Simulation summary

orthorhombic UCm2N4 (Pbam, #55)
functional: r2SCAN shifted to the HSE06 gap
calculated absorption onset relative to the band gap: 0.48 eV
E_onset (direct absorption, α = 10/μm): 3.02 eV
direct contribution to the absorption coefficient at 589 nm: 0.00 per μm
ideal solar conversion efficiency of a 0.5 micron thick PV cell without phonon-assisted absorption: 6.3 %

tetragonal CdSe (I4/m, #87)
functional: r2SCAN+rVV10 shifted to the HSE06 gap
calculated absorption onset relative to the band gap: 0.10 eV
E_onset (direct absorption, α = 10/μm): 2.90 eV
direct contribution to the absorption coefficient at 589 nm: 2.6 per μm
ideal solar conversion efficiency of a 0.5 micron thick PV cell without phonon-assisted absorption: 25.0 %

monoclinic Sr2PdMoO6 (C2/m, #12)
functional: r2SCAN shifted to the HSE06 gap
calculated absorption onset relative to the band gap: 0.49 eV
E_onset (direct absorption, α = 10/μm): 3.27 eV
direct contribution to the absorption coefficient at 589 nm: 0.00 per μm
ideal solar conversion efficiency of a 0.5 micron thick PV cell without phonon-assisted absorption: 5.5 %

triclinic Tl3SbS4 (P-1, #2)
functional: r2SCAN+rVV10 shifted to the HSE06 gap
calculated absorption onset relative to the band gap: 0.30 eV
E_onset (direct absorption, α = 10/μm): 2.68 eV
direct contribution to the absorption coefficient at 589 nm: 0.00 per μm
ideal solar conversion efficiency of a 0.5 micron thick PV cell without phonon-assisted absorption: 14.3 %

tetragonal Ag2MgGeS4 (I-4, #82)
functional: r2SCAN shifted to the HSE06 gap
calculated absorption onset relative to the band gap: 0.11 eV
E_onset (direct absorption, α = 10/μm): 3.29 eV
direct contribution to the absorption coefficient at 589 nm: 0.00 per μm
ideal solar conversion efficiency of a 0.5 micron thick PV cell without phonon-assisted absorption: 11.5 %

C10H16Cl2N4O3 (P-1)
functional: r2SCAN+rVV10 shifted to the HSE06 gap
calculated absorption onset relative to the band gap: 0.01 eV
E_onset (direct absorption, α = 10/μm): 3.49 eV
direct contribution to the absorption coefficient at 589 nm: 0.00 per μm
ideal solar conversion efficiency of a 0.5 micron thick PV cell without phonon-assisted absorption: 1.3 %

Ca2PoF2 (I4/mmm)
functional: r2SCAN shifted to the HSE06 gap
calculated absorption onset relative to the band gap: 0.98 eV
E_onset (direct absorption, α = 10/μm): 3.07 eV
direct contribution to the absorption coefficient at 589 nm: 0.00 per μm
ideal solar conversion efficiency of a 0.5 micron thick PV cell without phonon-assisted absorption: 4.1 %

triclinic KRhHCl6 (P1, #1)
functional: r2SCAN+rVV10 shifted to the HSE06 gap
calculated absorption onset relative to the band gap: 0.12 eV
E_onset (direct absorption, α = 10/μm): 1.47 eV
direct contribution to the absorption coefficient at 589 nm: 21 per μm
ideal solar conversion efficiency of a 0.5 micron thick PV cell without phonon-assisted absorption: 29.6 %

HfZr2Ni4Bi4 (I-42m)
functional: r2SCAN shifted to the HSE06 gap
calculated absorption onset relative to the band gap: 0.73 eV
E_onset (direct absorption, α = 10/μm): 1.54 eV
direct contribution to the absorption coefficient at 589 nm: 53 per μm
ideal solar conversion efficiency of a 0.5 micron thick PV cell without phonon-assisted absorption: 9.0 %

MnCr2V3(PO4)6 (P1)
functional: r2SCAN+U shifted to the HSE06 gap
calculated absorption onset relative to the band gap: 0.00 eV
E_onset (direct absorption, α = 10/μm): 1.65 eV
direct contribution to the absorption coefficient at 589 nm: 0.16 per μm
ideal solar conversion efficiency of a 0.5 micron thick PV cell without phonon-assisted absorption: 22.6 %

orthorhombic Cu2ZnSiSe2S2 (Fmm2, #42)
functional: r2SCAN shifted to the HSE06 gap
calculated absorption onset relative to the band gap: 0.10 eV
E_onset (direct absorption, α = 10/μm): 3.15 eV
direct contribution to the absorption coefficient at 589 nm: 1.1 per μm
ideal solar conversion efficiency of a 0.5 micron thick PV cell without phonon-assisted absorption: 19.0 %

orthorhombic La3InS6 (P21212, #18)
functional: r2SCAN shifted to the HSE06 gap
calculated absorption onset relative to the band gap: 0.63 eV
E_onset (direct absorption, α = 10/μm): 3.31 eV
direct contribution to the absorption coefficient at 589 nm: 0.091 per μm
ideal solar conversion efficiency of a 0.5 micron thick PV cell without phonon-assisted absorption: 10.6 %

SrCa2P2 (P-3m1)
functional: r2SCAN+rVV10 shifted to the HSE06 gap
calculated absorption onset relative to the band gap: 0.42 eV
E_onset (direct absorption, α = 10/μm): 3.05 eV
direct contribution to the absorption coefficient at 589 nm: 0.00 per μm
ideal solar conversion efficiency of a 0.5 micron thick PV cell without phonon-assisted absorption: 6.6 %

triclinic C9H6EuN3O7 (P-1, #2)
functional: r2SCAN+rVV10 shifted to the HSE06 gap
calculated absorption onset relative to the band gap: 0.00 eV
E_onset (direct absorption, α = 10/μm): 1.95 eV
ideal solar conversion efficiency of a 0.5 micron thick PV cell without phonon-assisted absorption: 20.2 %

tetragonal Ca5Bi3F (I4/mcm, #140)
functional: r2SCAN+rVV10 shifted to the HSE06 gap
calculated absorption onset relative to the band gap: 0.38 eV
E_onset (direct absorption, α = 10/μm): 1.63 eV
direct contribution to the absorption coefficient at 589 nm: 26 per μm
ideal solar conversion efficiency of a 0.5 micron thick PV cell without phonon-assisted absorption: 9.6 %

monoclinic BaNiNpO6 (C2, #5)
functional: r2SCAN+U shifted to the HSE06 gap
calculated absorption onset relative to the band gap: 0.04 eV
E_onset (direct absorption, α = 10/μm): 2.80 eV
direct contribution to the absorption coefficient at 589 nm: 0.00 per μm
ideal solar conversion efficiency of a 0.5 micron thick PV cell without phonon-assisted absorption: 12.0 %

orthorhombic Rb2LiInP2 (Ibam, #72)
functional: r2SCAN+rVV10 shifted to the HSE06 gap
calculated absorption onset relative to the band gap: 0.22 eV
E_onset (direct absorption, α = 10/μm): 2.66 eV
direct contribution to the absorption coefficient at 589 nm: 0.67 per μm
ideal solar conversion efficiency of a 0.5 micron thick PV cell without phonon-assisted absorption: 17.9 %

rhombohedral Tl3La3ZrS8 (R-3m, #166)
functional: r2SCAN+rVV10 shifted to the HSE06 gap
calculated absorption onset relative to the band gap: 0.62 eV
E_onset (direct absorption, α = 10/μm): 2.99 eV
direct contribution to the absorption coefficient at 589 nm: 0.096 per μm
ideal solar conversion efficiency of a 0.5 micron thick PV cell without phonon-assisted absorption: 11.2 %

rhombohedral MgNi4O8 (R-3m, #166)
functional: r2SCAN+U shifted to the HSE06 gap
calculated absorption onset relative to the band gap: 0.28 eV
E_onset (direct absorption, α = 10/μm): 3.08 eV
direct contribution to the absorption coefficient at 589 nm: 0.00 per μm
ideal solar conversion efficiency of a 0.5 micron thick PV cell without phonon-assisted absorption: 7.6 %

tetragonal Ta4Pt5Ge5 (I-4, #82)
functional: r2SCAN shifted to the HSE06 gap
calculated absorption onset relative to the band gap: 0.44 eV
E_onset (direct absorption, α = 10/μm): 2.29 eV
direct contribution to the absorption coefficient at 589 nm: 0.76 per μm
ideal solar conversion efficiency of a 0.5 micron thick PV cell without phonon-assisted absorption: 15.6 %

rhombohedral LiBiGe3Te5 (R3m, #160)
functional: r2SCAN+rVV10 shifted to the HSE06 gap
calculated absorption onset relative to the band gap: 0.10 eV
E_onset (direct absorption, α = 10/μm): 1.39 eV
direct contribution to the absorption coefficient at 589 nm: 100 per μm
ideal solar conversion efficiency of a 0.5 micron thick PV cell without phonon-assisted absorption: 29.6 %

monoclinic Na4CuAuAs2 (C2/m, #12)
functional: r2SCAN shifted to the HSE06 gap
calculated absorption onset relative to the band gap: 0.20 eV
E_onset (direct absorption, α = 10/μm): 1.42 eV
ideal solar conversion efficiency of a 0.5 micron thick PV cell without phonon-assisted absorption: 28.3 %

orthorhombic BaBi2Te4 (Cmcm, #63)
functional: r2SCAN+rVV10 shifted to the HSE06 gap
calculated absorption onset relative to the band gap: 0.22 eV
E_onset (direct absorption, α = 10/μm): 1.50 eV
direct contribution to the absorption coefficient at 589 nm: 44 per μm
ideal solar conversion efficiency of a 0.5 micron thick PV cell without phonon-assisted absorption: 25.6 %

triclinic KFe2VCl8 (P-1, #2)
functional: r2SCAN+U+rVV10 shifted to the HSE06 gap
calculated absorption onset relative to the band gap: 0.01 eV
E_onset (direct absorption, α = 10/μm): 4.54 eV
direct contribution to the absorption coefficient at 589 nm: 2.8 per μm
ideal solar conversion efficiency of a 0.5 micron thick PV cell without phonon-assisted absorption: 14.1 %